DFT (r2SCAN) gives tetragonal MgFe$_4$Al$_8$ (I4/mmm) a cohesion energy of 4.00 eV/atom, a DOS at E$_F$ of 0.42 per eV per atom, a Sommerfeld constant without mass enhancement of 13.0 mJ/(mol K²) and a calculated density of 4.13 g cm⁻³.